Computed values

[SevenNet-l3i5 (machine-learned potential)] orthorhombic Co3Cu2 (space group Immm): cell volume V = 111.7 Å³, number of formula units Z = 2